DFT results

The 151Eu Mössbauer spectrum of EuIn (No. 123) was studied in DFT (r2SCAN), where its isomer shift against EuF3 (Eu) equals -8.3 mm/s, its quadrupole coupling (Eu) equals 1.59 mm/s, its field gradient Vzz (Eu) equals 1.27 ×10²¹ V/m² and its field gradient's asymmetry (Eu) equals 0.00.
Within r2SCAN+rVV10, the 151Eu Mössbauer spectrum of CsEuVS4 (No. 11) is found to have an isomer shift against EuF3 (Eu) of -9.9 mm/s, a quadrupole coupling (Eu) of 10.52 mm/s, a field gradient Vzz (Eu) of 8.37 ×10²¹ V/m² and a field gradient's asymmetry (Eu) of 0.71.